Calculated properties

In2PdRh3Y2 (space group P3m1); r2SCAN meta-GGA; free-carrier plasma frequency 3.83 eV; root mean square (RMS) electron velocity on the Fermi surface 4.46 ×10⁵ m/s; electrical resistivity times electron MFP 16.3 ×10⁻¹⁶ Ω m²; plasma frequency along the direction where it is lowest 3.09 eV; largest intraband plasma frequency 4.15 eV; ρ × λ (best axis) 14.7 ×10⁻¹⁶ Ω m²
Sn2InIr (space group Cmcm); r2SCAN meta-GGA; free-carrier plasma frequency 3.23 eV; root mean square (RMS) electron velocity on the Fermi surface 5.16 ×10⁵ m/s; electrical resistivity times electron MFP 29.1 ×10⁻¹⁶ Ω m²; plasma frequency along the direction where it is lowest 2.47 eV; largest intraband plasma frequency 3.88 eV; ρ × λ (best axis) 23.7 ×10⁻¹⁶ Ω m²